Simulation summary

compound; theory; remark; result; measured
SrCaSi(101) (Pnma) grown on Zr3GeO8(101) (I-42m); r2SCAN+rVV10 with HSE06 band edges; -; "valence-band offset (SrCaSi minus Zr3GeO8) 3.80 eV; conduction-band offset (SrCaSi minus Zr3GeO8) -1.07 eV"; -
Rb2PtS2(011) (Immm) grown on Mg2Si(110) (Fm-3m); r2SCAN+rVV10 with HSE06 band edges; -; "valence-band offset (Rb2PtS2 minus Mg2Si) -1.81 eV; conduction-band offset (Rb2PtS2 minus Mg2Si) 0.0656 eV"; -
Ag3PO4(110) (P-43n) grown on GeO2(100) (P42/mnm); r2SCAN+rVV10 with HSE06 band edges; -; "valence-band offset (Ag3PO4 minus GeO2) 0.82 eV; conduction-band offset (Ag3PO4 minus GeO2) -1.16 eV"; -
Si(111) (Fd-3m) grown on Ge(111) (Fd-3m); r2SCAN+rVV10 with HSE06 band edges; not checked against measurements; "valence-band offset (Si minus Ge) -0.97 eV; conduction-band offset (Si minus Ge) -0.53 eV"; the interface of Si with Ge: valence band offset = 0.4 eV (in size, polycrystalline Ge film on n-type and p-type Si), conduction band offset = 0.16 eV (in size, electron affinity difference from n-n heterojunction barriers, thermal activation energy)